{"formula": "Nd-Mg-Ga compound NdMgGa", "sg": "P-62m", "xc": "r2SCAN", "plasma frequency ω_p [eV]": 1.12, "rms electron group velocity at E_F [×10⁵ m/s]": 3.42, "electrical resistivity times electron MFP [×10⁻¹⁶ Ω m²]": 144, "smallest principal plasma frequency [eV]": 0.85, "maximum plasma frequency [eV]": 1.54, "figure of merit ρλ along the optimal transport axis [×10⁻¹⁶ Ω m²]": 80.6}
{"formula": "Ca-Pd-Cu compound Ca2Pd2Cu", "sg": "Immm", "xc": "r2SCAN", "lightness (L*)": 74, "CIELAB red-green coordinate a*": 3, "colour coordinate b*": 1, "colour coordinate C* (CIELAB)": 3}
{"formula": "IrPd2Zn3", "sg": "P4/mmm", "xc": "r2SCAN", "density of states at the Fermi energy including spin-orbit interaction [per eV per atom]": 0.23}
{"formula": "Ag6Te2Se", "sg": "C2/m", "xc": "r2SCAN", "closest Ag–Se contact distance [Å]": 2.78, "closest Ag–Te contact distance [Å]": 2.84}
{"formula": "Ca2Sn(001) with a Cu(100) overlayer", "xc": "r2SCAN+rVV10", "remark": "this method failed a lab check: work of separation", "work of separation [J/m²]": 1.86}
{"formula": "Mg-Mn-Rh compound MgMn5Rh6", "sg": "Immm", "xc": "r2SCAN", "cell volume per atom [Å³ per atom]": 14.1}
{"formula": "Mn12Ge5 (manganese germanide)", "sg": "I4/m", "xc": "r2SCAN", "cell volume per atom [Å³ per atom]": 15.7}
{"formula": "OsSb2(010) with a LaAsTe(001) overlayer", "xc": "r2SCAN+rVV10", "work of separation [J/m²]": 0.80, "shortest interatomic distance across the interface [Å]": 2.85, "interface dipole potential step ΔV [eV]": -1.05}
{"formula": "Ti-Cr-Ag compound TiCr2Ag9", "sg": "P4/mmm", "case": "fixed TiCr2Pt9 cell", "xc": "r2SCAN", "polycrystalline shear wave velocity [km/s]": 2.043, "θ_D from the mean sound velocity [K]": 280.0}
{"formula": "CaLa2Ir2", "sg": "P4/mbm", "xc": "r2SCAN", "wavelength of the reflectance dip [nm]": 560, "reflectivity at the dip [%]": 52}
{"formula": "MgZr2C (magnesium zirconium carbide)", "sg": "R3m", "xc": "MACE-MPA-0 (machine-learned potential)", "C44 [GPa]": 23.34, "ν_H": 0.310}
{"formula": "Cs3NbO2S2", "sg": "Imm2", "xc": "PBEsol", "wavenumber of the lowest-lying optical phonon at the Brillouin zone centre (negative if imaginary) [cm-1]": 41.73, "average ε_∞": 3.054, "long-wavelength refractive index n_∞ averaged over polarisation directions": 1.748}
{"formula": "LaTa3O9 (lanthanum tantalum oxide)", "sg": "Pnma", "case": "p-type carriers", "xc": "HSE06 + spin-orbit coupling", "600 K Seebeck coefficient when doped to 1e+18 carriers per cubic centimeter [uV/K]": 710, "600 K Seebeck coefficient when doped to 1e+19 carriers per cubic centimeter [uV/K]": 512, "600 K Seebeck coefficient when doped to 1e+20 carriers per cubic centimeter [uV/K]": 318, "600 K Seebeck coefficient when doped to 1e+21 carriers per cubic centimeter [uV/K]": 145}
{"formula": "CsCuThSe3 (cesium copper thorium selenide)", "sg": "Cmcm", "xc": "r2SCAN+rVV10 shifted to the HSE06 gap", "calculated optical absorption onset relative to E_g [eV]": 0.46, "direct optical absorption onset E_onset at 10 μm⁻¹ [eV]": 3.51, "direct absorption coefficient at 589 nm [per μm]": 0.00, "ideal solar cell efficiency η (thickness L = 0.5 μm, direct absorption) [%]": 4.3}
{"formula": "BaCaZnTe3 (barium calcium zinc telluride)", "sg": "Cmcm", "case": "p-type carriers", "xc": "r2SCAN + spin-orbit coupling", "300 K Seebeck coefficient when doped to 1e+18 carriers per cubic centimeter [uV/K]": 418, "300 K Seebeck coefficient when doped to 1e+19 carriers per cubic centimeter [uV/K]": 234, "300 K Seebeck coefficient when doped to 1e+20 carriers per cubic centimeter [uV/K]": 112, "300 K Seebeck coefficient when doped to 1e+21 carriers per cubic centimeter [uV/K]": 31}
{"formula": "MoCo2PtSi5", "sg": "Cm", "xc": "MACE-MPA-0 (machine-learned potential)", "remark": "without LO-TO splitting", "highest phonon wavenumber at q = 0 (without LO–TO splitting) [cm-1]": 363}
{"formula": "Sc4CBiSb", "sg": "Cmcm", "xc": "r2SCAN", "magnetic polarization J [T]": 0.091, "degree of spin polarisation at the Fermi energy [%]": 29}
{"formula": "FeCoNi2", "sg": "P4/mmm", "xc": "r2SCAN", "magnetic polarization J [T]": 1.60, "degree of spin polarisation at the Fermi energy [%]": -54}
{"formula": "NaBa2Cu3S5 (sodium barium copper sulfide)", "sg": "C2/m", "case": "r2SCAN-optimized structure", "xc": "CAM-B3LYP", "calculated direct band gap [eV]": 4.97}
{"formula": "C15 NbCo2", "xc": "vdW-DF-cx", "DOS near E_F (about ±0.4 eV) [states/eV per atom]": 1.543}
{"formula": "MgZnSn2As4", "sg": "I-4", "xc": "r2SCAN+rVV10 with the gap of HSE06, with independent particles", "film extinction coefficient at 365 nm": 1.31, "optical constant n of the film at a wavelength of 365 nm": 3.41}
{"formula": "RbNpTeSe", "sg": "R3m", "xc": "r2SCAN+rVV10", "mean Bader charge on rubidium atoms [e]": 0.78, "mean Bader charge on neptunium atoms [e]": 1.73, "mean Bader charge on tellurium atoms [e]": -1.21, "mean Bader charge on selenium atoms [e]": -1.31}
{"formula": "ZnFeOCl3", "sg": "Pmmn", "xc": "r2SCAN+U+rVV10", "bulk modulus B [GPa]": 31}
{"formula": "Zr-Pd-Ga compound ZrPdGa2", "sg": "Pnma", "xc": "r2SCAN", "mean atoms-in-molecules (AIM) basin volume for Zr [Å3]": 15.0, "mean atoms-in-molecules (AIM) basin volume for Pd [Å3]": 19.2, "mean atoms-in-molecules (AIM) basin volume for Ga [Å3]": 16.3}